DFT results

Within r2SCAN+rVV10, Pm-3m Pd3Sn(100) on Cmcm Ta3N5(001) (remark: this method failed a lab check: work of separation) is found to have an interface separation energy of 1.97 J/m^2.
SmCuW2O8 (space group P-1) was studied in HSE06 hybrid DFT, where its ε_inf equals 4.34, its RI equals 2.08, its birefringence magnitude equals 0.163, its normal-incidence reflectivity from ε_∞ equals 0.123 and its clamped-ion polarisability equals 19.6 Å³ per formula unit.
Within r2SCAN meta-GGA, ThSn2O6 (space group C2/m) is found to have a conduction-band effective mass at 12° from the a axis of 0.37 m₀, an effective mass of electrons along the crystallographic b axis of 0.42 m₀ and an electron m* at 12° relative to the a–b plane normal of 0.50 m₀.
Within SCAN, Sb2GaN2As (space group P3m1) is found to have a mean atomic volume of 19.0 Å3/atom.
the zirconium fluoride ZrF4 (space group P2_1/c) was studied in HSE06 hybrid DFT, where its calculated smallest valence-to-conduction band separation at the same k-point equals 7.88 eV and its calculated electronic band gap E_g with SOC included equals 7.84 eV.
Within HSE06 hybrid DFT, La incorporated on the Ba sublattice in Ba2NdO6Sb (space group R-3) (remark: 4f levels left out) is found to have a transition level ε(+1/-1) measured from the VBM of 4.37 eV and a transition level ε(+1/-1) measured down from the CBM of 1.35 eV.
Within r2SCAN meta-GGA, the hafnium oxide HfO2 (space group P4_2/nmc) (ε_[110] = -1%, uniaxial) is found to have a length of lattice vector a of 3.563 Å, a c of 5.212 Å, a D_calc of 10.56 g cm⁻³, an average nearest-neighbour interatomic distance of 2.055 Å, a shortest Hf–neighbor distance in the first coordination shell of 2.055 Å and a largest Hf–ligand distance in the first coordination shell of 2.055 Å. When unstrained HfO2 (phase not stated) is measured, the density is 10.108 g/cm³ (X-ray diffraction).
Within r2SCAN+rVV10 shifted to the HSE06 gap, the cesium copper chloride Cs3CuCl5 (space group Ibam) is found to have a long-wavelength refractive index of 1.67, an ε_inf of 2.78, a refractive index at 589 nm of 1.74, a birefringence in the long-wavelength limit of 0.034, a Δn at 589 nm of 0.064 and a photon energy at which the direct absorption coefficient reaches 1 μm⁻¹ of 2.34 eV.
CuSiO3 (space group Pmma) was studied in r2SCAN+rVV10, where its max. atomic-sphere spin moment m_s equals 0.71 Bohr magnetons and its total energy of the lowest non-AM ordering minus that of the lowest AM ordering equals -0.8 meV per magnetic atom.
Within GGA-PBEsol, the lead cadmium tin telluride Pb2CdSnTe4 (space group Imma) (Imma site ordering, fraction of unlike pairs = 46%) is found to have an energy relative to the ordered Cmmm structure of -13.75 meV atom⁻¹.
Within HSE06+SOC, holes in defect chalcopyrite Al2CdSe4 is found to have a peak thermoelectric power factor per relaxation time at 300 K of 18 ×10¹⁰ W/(m K² s), a peak thermoelectric power factor per relaxation time at 600 K of 36 ×10¹⁰ W/(m K² s) and a peak thermoelectric power factor per relaxation time at 900 K of 44 ×10¹⁰ W/(m K² s).
Within r2SCAN+rVV10, NaCeCuCl6 (space group C2/c) is found to have a Cu–Cl nearest-neighbor distance of 2.38 Å, a Ce–Cl nearest-neighbor distance of 2.65 Å and a Na–Cl nearest-neighbor distance of 2.72 Å.
Within r2SCAN+SOC, Cu3PSe4 (space group Pmn2_1) (remark: The undoped crystal's own electrons and holes change the coefficient by 10 μV/K or more up to 10¹⁹ per cm³ at 600 K and up to 10²⁰ at 900 K, and the second set's often at heavier doping and lower temperature too. Those values, of which some even have their sign reversed, hang on the gap, and on giving electrons and holes the same relaxation time. r2SCAN usually makes a gap too narrow. HSE06 gives these bands a gap of 1.02 eV) is found to have a thermopower S (undoped, a direction, 300 K) of -250 μV/K, a thermopower S (undoped, a direction, 600 K) of -183 μV/K, a thermopower S (undoped, a direction, 900 K) of -157 μV/K, a S_b (undoped, 300 K) of -478 μV/K, a S_b (undoped, 600 K) of -189 μV/K and a S_b (undoped, 900 K) of -53 μV/K.
The 121Sb Mössbauer spectrum of scandium antimonide Sc5Sb2 (space group Cmcm) was studied in r2SCAN meta-GGA, where its mean isomer shift δ with respect to InSb equals 2.03 mm/s.
Holes in AlCdSSb (space group R3m) was studied in HSE06+SOC, where its peak thermoelectric power factor per relaxation time at 300 K equals 3.8 ×10¹⁰ W/(m K² s), its peak thermoelectric power factor per relaxation time at 600 K equals 10 ×10¹⁰ W/(m K² s) and its peak thermoelectric power factor per relaxation time at 900 K equals 20 ×10¹⁰ W/(m K² s).
Within r2SCAN+U, K2USi6O15 (space group C2/c) is found to have a spin splitting between the valence band edges of 2.95 eV and an onset of opposite-spin states above the bottom of the conduction band of 0.69 eV.